{"compound": "tetragonal Ba2ScPt4Ga3", "space_group": "P-4m2", "method": "r²SCAN", "shear modulus [GPa]": 19.0, "Young's modulus [GPa]": 52.9, "Poisson ratio (ν)": 0.39, "theoretical density [g cm⁻³]": 10, "bulk modulus under hydrostatic loading [GPa]": 83.2, "universal elastic anisotropy (A_U)": 2.8}